DFT results

A neutral O vacancy in W2O4(PO4) in P212121 (site 4a at 0.04 0.73 0.0, O-rich) was studied in r2SCAN+U, where its formation energy of the unrelaxed defect equals 5.78 eV and its net moment change equals 2 μ_B.
A neutral O vacancy in karrooite (MgTi2O5) in Cmcm (site 8f at 0 0.05 0.11, O-rich) was studied in r²SCAN, where its formation energy of the unrelaxed defect equals 6.13 eV and its net moment change equals 0.0 μ_B.
Within r2SCAN+rVV10, a neutral Rb vacancy in RbSn2Cl5 in I4/mcm (Rb-rich) is found to have a formation energy of the unrelaxed defect of 5.44 eV.
Within r²SCAN, a neutral phosphorus-site vacancy in Ca10 O26 P6 in P$\bar{3}$ (P-rich) is found to have a formation energy of the unrelaxed defect of 16.80 eV and a net moment change of 1 μ_B.
Within r²SCAN, a neutral vanadium-site vacancy in O25 Ta9 V1 in I$\bar{4}$ (V-rich) is found to have a formation energy of the unrelaxed defect of 17.13 eV and a net moment change of 1 μ_B.
A neutral molybdenum-site vacancy in tetragonal Gd$_{2}$Mo$_{3}$O$_{12}$ (site 4e at 0.21 0.71 0.64, Mo-rich) was studied in r²SCAN, where its formation energy of the unrelaxed defect equals 18.02 eV and its net moment change equals 2 μ_B.
Within r2SCAN+rVV10, a neutral carbon-site vacancy in CH$_{3}$CsN$_{2}$O in P2$_{1}$2$_{1}$2$_{1}$ (C-rich) is found to have a formation energy of the unrelaxed defect of 9.46 eV and a net moment change of 2 μ_B.
A neutral manganese-site vacancy in C1 Ga1 Mn3 in Pm$\bar{3}$m (Mn-rich) was studied in r²SCAN, where its formation energy of the unrelaxed defect equals 1.56 eV and its net moment change equals 4.1 μ_B.